First-principles data

[r2SCAN] Mg8Pt4B in Fd-3m: D(EF) with spin-orbit interaction = 0.22 per eV per atom, cohesive energy with SOC = 3.79 eV per atom
[r2SCAN+U+rVV10] MnSe₂I₁₂ in No. 12: D(EF) with spin-orbit interaction = 0.34 per eV per atom
[r2SCAN] Ni₃Te₂ in No. 155: D(EF) with spin-orbit interaction = 0.39 per eV per atom
[r2SCAN] Pd₈PtSb₂ in No. 12: D(EF) with spin-orbit interaction = 0.58 per eV per atom
[r2SCAN] Hf2VPd4As4 in Pm: D(EF) with spin-orbit interaction = 0.28 per eV per atom
[r2SCAN] Ca2Rh4SnSb3 in P-4m2: D(EF) with spin-orbit interaction = 0.49 per eV per atom
[r2SCAN+U+rVV10] Rb₂CuMnI₆ in No. 8: D(EF) with spin-orbit interaction = 0.12 per eV per atom
[r2SCAN] Y2IrSi2 in P4/mbm: D(EF) with spin-orbit interaction = 0.49 per eV per atom, cohesive energy with SOC = 5.78 eV per atom
[r2SCAN] Ba₃BiO₆ in No. 148: D(EF) with spin-orbit interaction = 0.65 per eV per atom
[r2SCAN] HfTaNb3 in Cmcm: D(EF) with spin-orbit interaction = 1.44 per eV per atom, cohesive energy with SOC = 6.46 eV per atom
[r2SCAN] Ca₂PtGaO₆ in No. 14: D(EF) with spin-orbit interaction = 0.48 per eV per atom
[r2SCAN] MnPt₈Cu₂ in No. 12: D(EF) with spin-orbit interaction = 0.86 per eV per atom, cohesive energy with SOC = 4.97 eV per atom